| Compound | Symmetry | Case | Method | Result |
|---|---|---|---|---|
| Ag2Cr2SnS6 | C2/m | - | r2SCAN | energy above the ground-state hull 41 meV/atom; atomization energy per atom 3.72 eV atom⁻¹; density 4.26 g/cm³; SOC-corrected formation energy -0.654 eV atom⁻¹ |
| Th4C3N | R-3m | spin-orbit: if heavy | the Boltzmann equation for a metal (on r2SCAN's electron-phonon coupling, with PBEsol's spin-orbit correction) | resistivity due to electron-phonon scattering at 300 K 65.02 uOhm cm; ρ_ph(300 K) along the best-conducting direction (r2SCAN, SOC-corrected where applicable) 54.43 uOhm cm; ρ_max/ρ_min over directions (r2SCAN, SOC-corrected where applicable) 1.96; 300 K mean free path of conduction electrons 4.5 nm; r2SCAN Drude scattering time τ of electrons at 300 K, including any SOC correction 7.5 fs; r2SCAN square-wire resistivity ρ (w = 8 nm, T = 300 K, any SOC correction included) 80.9 uOhm cm |